{"formula": "zinc-blende SiGe", "sg": "F-43m", "case": "As on Si's site next to a vacancy of Si, an ordered alloy", "xc": "hybrid DFT (HSE06)", "remark": "As_Si–v_Si(-1) can rearrange into a lower defect", "binding energy of the complex for Fermi level in the middle of the gap (positive means attraction) [eV]": 0.45}
{"formula": "cubic GaAs", "case": "Zn dopant on a Ga site complexed with a Zn dopant on a Ga site", "xc": "hybrid DFT (HSE06)", "binding energy of the complex for Fermi level at the valence band maximum (positive means attraction) [eV]": -0.05, "binding energy of the complex for Fermi level in the middle of the gap (positive means attraction) [eV]": -0.30, "binding energy of the complex for Fermi level at the conduction band minimum (positive means attraction) [eV]": -0.30, "binding energy of the complex for neutral defects (positive means attraction) [eV]": -0.05}
{"formula": "C", "sg": "Fd-3m", "case": "O on C's site next to S on C's site", "xc": "DFT (r2SCAN)", "binding energy of the complex for O_C^0 + S_C^2+ → (O_C-S_C)^2+ (positive means attraction) [eV]": 2.54, "binding energy of the complex for O_C^0 + S_C^+ → (O_C-S_C)^+ (positive means attraction) [eV]": 3.73}
{"formula": "bixbyite In2O3", "sg": "Ia-3", "case": "Mo on In's site next to a vacancy of In", "xc": "hybrid DFT (HSE06)", "remark": "the host may rearrange around Mo_In–v_In(+3)", "binding energy of the complex for Mo_In^3+ + V_In^0 → (Mo_In-V_In)^3+ (positive means attraction) [eV]": 1.22}